First-principles data

| Formula | Symmetry | Case | Functional | Computed lowest direct band-gap energy E_dir [eV] |
|---|---|---|---|---|
| Ga3PAsSb | Imm2, no. 44 | with the lattice vectors of Al3PAsSb | sX-LDA | 0.639 |